Formula & Space group & Method & Remark & Result \\
\hline
Zn2PtAg & P4/mmm & WC & - & unit cell volume 58.18 Å³; number of atoms in the cell 4; volume per atom 14.54 Å³ \\
SbAsO4 & I41/a & SevenNet-l3i5 (machine-learned potential) & - & unit cell volume 302.3 Å³; number of formula units Z 4; volume per atom 12.59 Å³ \\
SmNaS$_2$ & P$\bar{3}$m1 & vdW-DF-cx & - & unit cell volume 95.92 Å³; number of atoms in the cell 4 \\
In$_8$ZnMg$_3$S$_{16}$ & P2/m & r2SCAN+rVV10 & - & unit cell volume 612.6 Å³; number of formula units Z 1 \\
NaK$_3$SiCN$_4$ & Cm & PET-OMat-S (machine-learned potential) & - & unit cell volume (20 atoms) 398.0 Å³ \\
LuSF & P4/nmm & rev-vdW-DF2 & doubtful: the cell isn't fully relaxed & unit cell volume (Z = 2) 91.34 Å³ \\
BaPdIn & C2/m & PET-OMat-S (machine-learned potential) & - & unit cell volume (12 atoms) 366.3 Å³ \\
strontium hydride chloride & P4/nmm & r2SCAN+rVV10 & - & unit cell volume 115.3 Å³; number of atoms in the cell 6 \\